{"formula": "MnIr3", "sg": "Pm-3m", "xc": "DFT-r2SCAN", "mean on-site interatomic force constant (IFC) for Mn [N/m]": 156, "mean on-site interatomic force constant (IFC) for Ir [N/m]": 202}
{"formula": "PdRhTi₂", "sg": "P4/mmm, #123", "xc": "DFT-r2SCAN", "highest nuclear quadrupole resonance frequency of palladium [MHz]": 1.74}